DFT results

r2SCAN+U gives Fr3UF7 (Cm) an atomic volume of 25.1 Å³ per atom. r2SCAN+U predicts that NiTa2Te2O10 (P-1) has a Ni root mean square displacement (1D RMSD) at 298 K of 0.076 Å, a Ta root mean square displacement (1D RMSD) at 298 K of 0.064 Å, a Te root mean square displacement (1D RMSD) at 298 K of 0.072 Å and an O root mean square displacement (1D RMSD) at 298 K of 0.085 Å. r2SCAN gives Ge2Si2C (Imm2, orthorhombic) a DOS near E_F (about ±0.4 eV) of 0.078 states/eV per atom. HSE06 predicts that antisite Si on the Al sublattice (Si_Al) in spodumene (LiAlSi2O6) has an ε(+/-) − E_v of 6.09 eV and an E_c − ε(+/-) of 1.45 eV.